DFT results

DFT (PBEsol) predicts that NiMnCo6Fe8 [Fmmm, #69] (remark: another spin order may be lower) has a magnetic moment per formula unit of 34.74 μB.

r2SCAN meta-GGA predicts that Au2Cu6BaTe3 [P4mm, #99] has a magnetic moment per formula unit of 0.00 μB.

DFT (PBEsol) predicts that CoPt2Fe3Mn2 [Pmm2, #25] (remark: doubtful; another spin order may be lower) has a magnetic moment per formula unit of 17.50 μB.

r²SCAN+rVV10 gives C5H9ON [P21/c, #14] a magnetic moment per formula unit of 0.00 μB.

r²SCAN+rVV10 predicts that ZrO7N2 [P-1, #2] has a magnetic moment per formula unit of 0.00 μB.

r²SCAN+U gives delafossite CuFeO2 [R-3m] a magnetic moment per formula unit of 0.00 μB.

r2SCAN meta-GGA predicts that Cs5Rb2Ni2F11 [I4/mmm] has a magnetic moment per formula unit of 0.00 μB.

r2SCAN meta-GGA gives Al4Au5 [Immm, #71] a magnetic moment per formula unit of 0.00 μB.

r2SCAN meta-GGA predicts that FeMgCsF6 [Imma, #74] has a magnetic moment per formula unit of 0.00 μB.

r²SCAN+rVV10 predicts that ZnNb2Ti4Sb [Pmmm, #47] has a magnetic moment per formula unit of 0.00 μB.

HSEsol gives CdHgSeS [R3m, #160] a magnetic moment per formula unit of 0.00 μB.

r2SCAN meta-GGA gives AlZnNiLi [F-43m, #216] a magnetic moment per formula unit of 0.00 μB.

DFT (PBE) gives NpBaO3 [Pnma, #62] a magnetic moment per formula unit of 3.0 μB.

HISS gives Ni2Pt2Fe [C2/m, #12] (remark: another spin order may be lower) a magnetic moment per formula unit of 5.55 μB.

r²SCAN+rVV10 gives Rh8Mn7S [Pm-3m, #221] a magnetic moment per formula unit of 31.74 μB.

r2SCAN meta-GGA predicts that W2V3Si3 [P3, #143] has a magnetic moment per formula unit of 0.00 μB.

r²SCAN+rVV10 gives YLa4ON4 [Cm, #8] a magnetic moment per formula unit of 0.00 μB.

optB86b-vdW predicts that Sr2RuSnO6 [I4/m] (remark: another spin order may be lower) has a magnetic moment per formula unit of 2.0 μB.

r²SCAN+rVV10 predicts that CsNaSe [P63/mmc] has a magnetic moment per formula unit of 0.00 μB.

r²SCAN+U gives MnBiO4 [Cmmm, #65] a magnetic moment per formula unit of 0.00 μB.

LAK gives AgPd3AuNi [P-6m2, #187] (remark: another spin order may be lower) a magnetic moment per formula unit of 1.14 μB.

rev-vdW-DF2 gives MnMgGe [P4/nmm, #129] (remark: other calculations of this phase find no net moment) a magnetic moment per formula unit of 1.97 μB.

r²SCAN+U gives Fe3CoLi4O8 [Pmma, #51] a magnetic moment per formula unit of 19.00 μB.

r2SCAN meta-GGA predicts that HfPd3 [Pm-3m] has a magnetic moment per formula unit of 0.00 μB.

r²SCAN+rVV10 gives Ge3As2P [C2/m, #12] a magnetic moment per formula unit of 0.00 μB.

r2SCAN meta-GGA predicts that OsBa2NaO6 [Fm-3m, #225] has a magnetic moment per formula unit of 1.0 μB.

r²SCAN+rVV10 gives CaSbS2I [C2/m, #12] a magnetic moment per formula unit of 0.00 μB.

r2SCAN meta-GGA gives CoHoSi [Pnma, #62] (remark: 4f moments left out) a magnetic moment per formula unit of 0.00 μB.

r2SCAN meta-GGA gives iseite (Mo3Mn2O8) a magnetic moment per formula unit of 0.00 μB.

r2SCAN meta-GGA predicts that SnCr2TiZrGe [Pmc21, #26] has a magnetic moment per formula unit of 0.40 μB.

r2SCAN meta-GGA predicts that Na5AuI4 [I4/mmm] has a magnetic moment per formula unit of 0.00 μB.

r2SCAN meta-GGA gives Ga2ZnGeN4 [Pmn21, #31] a magnetic moment per formula unit of 0.00 μB.